When Ca2Mg6SnN6 [R-3] is calculated with DFT-r2SCAN, the unit-cell volume (hexagonal axes) is 605.7 Å³, the number of atoms in the cell is 45 and the volume per atom is 13.46 Å³.